Computed values

monoclinic C₈H₆ClNO [#14]
functional: r²SCAN+SOC
energy separation of the spin-split valence bands: 0.00 meV
valence-band spin-splitting constant: 0.00 eV Å
spin-orbit-induced spin splitting in the conduction band: 0.00 meV
spin-splitting coefficient α_CB: 0.00 eV Å

A15 V3Si [Pm-3n]
functional: r2SCAN meta-GGA
volumetric mass density: 5.87 g/cc
decomposition energy ΔE_d (compound minus competing phases): -38 meV/atom
cohesive energy: 5.18 eV/atom
DOS(E_F): 1.21 per eV per atom
expt.: density 5.67 g/cm³ (X-ray)

PbAl2O4 [Ama2]
functional: r2SCAN meta-GGA
formation energy from the elements: -2.71 eV/atom

monoclinic Na₂Cu₂ZrS₄ [#12], vacant Cu site, growth conditions most conducive to defect formation
functional: r²SCAN with HSE06 band edges
remark: further charges may be stable
ΔH_f (E_F = E_VBM + E_g/2): 0.56 eV

Ba2Nb2O7 [Cmc21], electrons
functional: r²SCAN+SOC
absolute Seebeck coefficient S(T = 300 K) at doping level N = 1e+18 cm⁻³: -565 μV/K
absolute Seebeck coefficient S(T = 300 K) at doping level N = 1e+19 cm⁻³: -368 μV/K
absolute Seebeck coefficient S(T = 300 K) at doping level N = 1e+20 cm⁻³: -182 μV/K
absolute Seebeck coefficient S(T = 300 K) at doping level N = 1e+21 cm⁻³: -73 μV/K

triclinic C₁₇H₁₄O₃ [#2]
functional: r²SCAN+rVV10
⟨V_Bader⟩(C): 10.0 Å3
⟨V_Bader⟩(H): 6.2 Å3
⟨V_Bader⟩(O): 15.2 Å3

cubic ammonium hexachloroplatinate ((NH₄)₂PtCl₆) [#225], (331) facet
functional: r²SCAN+rVV10
remark: perhaps lowered by a distortion
E_surf: 0.22 J m-2

tetragonal Ba₂CdWO₆ [#87], 4 GPa
functional: r2SCAN meta-GGA
lowest optical phonon frequency at Γ (imaginary shown as negative): 44.82 1/cm

La2PdZn5 [Cmcm]
functional: r2SCAN meta-GGA
shortest Zn–Zn bond length: 2.51 Å
first-neighbor distance r(Pd–Zn): 2.58 Å
first-neighbor distance r(La–Zn): 3.11 Å

orthorhombic Y₂CoC [#71]
functional: r²SCAN+rVV10
ε″ (interband, 0.5 eV): 23
ε″ (interband, 0.75 eV): 23
ε″ (interband, 1 eV): 23
ε″ (interband, 1.25 eV): 23
ε″ (interband, 1.5 eV): 22
ε″ (interband, 2 eV): 14

orthorhombic La₃CuAu [#63]
functional: r2SCAN meta-GGA
principal EFG component V_zz at the Cu site: -1.39 ×10²¹ V/m²
electric field gradient asymmetry η at the copper nucleus: 0.13
absolute value of the nuclear quadrupole coupling constant of copper: 7.41 MHz
highest Cu NQR frequency: 3.72 MHz

monoclinic La₄Ru₂Ag₅ [#10]
functional: r2SCAN meta-GGA
CIELAB lightness L*: 79
colour parameter a*: -1
CIELAB b*: 3
CIE 1976 a,b chroma: 3

monoclinic LuBiO₄ [#14], -0.5% [001] uniaxial strain
functional: HSE06 hybrid DFT
computed minimum direct band gap: 2.434 eV

rhombohedral Na₂InPuBr₆ [#146]
functional: r²SCAN+rVV10
magnetisation μ_0M: 0.18 T

Fm-3m TbAs(100) on I4/mcm TiSb2(110)
functional: r²SCAN+rVV10
separation work: 1.00 J m-2
closest atomic contact across the interface: 2.71 Å
ΔΦ (TbAs relative to TiSb₂): -0.83 eV

K2PtBr4 [P4/mmm], electrons
functional: r²SCAN+SOC
absolute Seebeck coefficient S(T = 300 K) at doping level N = 1e+18 cm⁻³: -507 μV/K
absolute Seebeck coefficient S(T = 300 K) at doping level N = 1e+19 cm⁻³: -312 μV/K
absolute Seebeck coefficient S(T = 300 K) at doping level N = 1e+20 cm⁻³: -137 μV/K
absolute Seebeck coefficient S(T = 300 K) at doping level N = 1e+21 cm⁻³: -37 μV/K